DFT results

crystal  space group  theory  result
β-Sn<sub>3</sub>N<sub>4</sub>  P6<sub>3</sub>/m  SevenNet-l3i5+D3(BJ) (machine-learned potential)  unit-cell volume 238.2 Å³; number of formula units Z 2; volume per atom 17.01 Å³
BaCdIn3  I4mm  r²SCAN  unit-cell volume (10 atoms) 294.8 Å³